crystal, symmetry, method, lightness in the CIE L*a*b* color space, CIELAB a*, color parameter b*, chroma in the CIE L*a*b* colour space
Mg2Ir5GaSi2, P4/mbm, r2SCAN meta-GGA, 79, -2, 8, 8
Mg4Pt7Ge6 (magnesium platinum germanide), "Im-3m, #229", r2SCAN meta-GGA, 79, 2, 0.00, 2
Sr2CuTe2F2, P-4m2, r2SCAN meta-GGA, 40, -5, -5, 7
Tb2ReC2 (terbium rhenium carbide), "Pnma, #62", r2SCAN meta-GGA, 71, 2, -1, 2
ZrNb7 intermetallic, "R-3m, #166", r2SCAN meta-GGA, 77, 3, -3, 4
Ti3GeCN, P-3m1, r2SCAN meta-GGA, 78, 2, 5, 5
YPd3 intermetallic, "P6_3/mmc, #194", r2SCAN meta-GGA, 75, 1, -4, 4
HfTi4Ta3N8, R-3m, r2SCAN meta-GGA, 94, -2, 12, 12
HfAlSi (hafnium aluminum silicide), "Cmcm, #63", r2SCAN meta-GGA, 78, -1, 0.00, 1
CaAu3AlSn intermetallic, "C2/c, #15", r2SCAN meta-GGA, 86, 0.00, 2, 2
YbAuIn intermetallic, "P-62m, #189", r2SCAN meta-GGA, 82, -1, 4, 4
ScMg2ZrAg2Au2, P-4m2, r2SCAN meta-GGA, 75, 1, 8, 8
TiRhPtIn intermetallic, "I-4m2, #119", r2SCAN meta-GGA, 78, 3, 0.00, 3
Rh7Bi4S4, C2/m, r2SCAN meta-GGA, 76, -1, 2, 2
SmIrSb (samarium iridium antimonide), "Pnma, #62", r2SCAN meta-GGA, 70, 4, -1, 4
Ca3Au2Zn intermetallic, "P4/mmm, #123", r2SCAN meta-GGA, 76, 16, 13, 21